Calculated properties

HSE06 gives Br at the Te position (site 1 of 2) in As3La8PtTe4 (space group R-3m, no. 166) (substituted fraction x = 1/8) a density of states within about 0.4 eV of the Fermi level of 0.521 states/eV per atom.

r2SCAN predicts that GeRu3Si2 (space group Pmma, no. 51) has a formation energy of -0.50 eV/atom.

PBEsol predicts that TiZr2 (space group P6/mmm, no. 191) (remark: without LO-TO splitting) has a highest zone-center phonon frequency of 174 cm-1.

r2SCAN+rVV10 predicts that Sr2Pt4InBi3 (space group P-4m2) has a states at the Fermi level of 0.50 per eV per atom.

r2SCAN+rVV10 predicts that ScPdSb(110) on YPO4(100) has a work of separation of 1.47 J/m², a shortest distance across of 2.09 Å and an interface dipole of 0.265 eV.

r2SCAN predicts that AlCu4 (space group I4/m, no. 87) has a colour CIELAB (L*) of 87, a colour CIELAB (a*) of 12, a colour CIELAB (b*) of 29 and a colour CIELAB (C*) of 31.

r2SCAN predicts that CInY2 (space group P63/mmc, no. 194) has a states at the Fermi level per eV per atom of its element (Y 4d) of 0.49, a states at the Fermi level per eV per atom of its element (In 5s) of 0.060, a states at the Fermi level per eV per atom of its element (In 5p) of 1.12 and a states at the Fermi level per eV per atom of its element (C 2p) of 0.12.

r2SCAN+rVV10 gives Ba(IO3)F (space group P21/c) a quadrupole coupling size (I) of 929 MHz, a highest NQR line (I) of 279 MHz, a field gradient Vzz (F) of -0.75 ×10²¹ V/m² and a field gradient's asymmetry (F) of 0.38.

r2SCAN gives Li2MnS4Sn (space group Pc, no. 7) a band centre from the valence band top (filled shells, S 3p) of -2.17 eV.

r2SCAN gives C15 Ni2Sc a rms displacement along one axis at 0 K (Sc) of 0.048 Å and a rms displacement along one axis at 0 K (Ni) of 0.042 Å.

r2SCAN+rVV10 gives SrAg2GeSe4 (space group I222) a formation energy of -0.79 eV/atom.

HSE06 with spin–orbit coupling predicts that valence-band holes in Al4Ba3O9 (space group P-1, no. 2) (remark: The holes are so heavy that they may hop rather than move in bands, which the calculation assumes) has a Seebeck coefficient at 900 K (doping 1e+18 per cm³) of 812 μV/K, a Seebeck coefficient at 900 K (doping 1e+19 per cm³) of 614 μV/K, a Seebeck coefficient at 900 K (doping 1e+20 per cm³) of 416 μV/K and a Seebeck coefficient at 900 K (doping 1e+21 per cm³) of 220 μV/K.